First-principles data

We ran HSE06 (on a learned potential's structures, which DFT didn't relax again where its forces were small, with any size correction from that potential's own relaxations, and in HSE06's lattice) on wolframite-type MoMgO4 (space group P2/c) (remark: here with no correction for the supercell's size) and found that its Em(V_O) along the lowest-barrier path (HSE06) is 1.09 eV.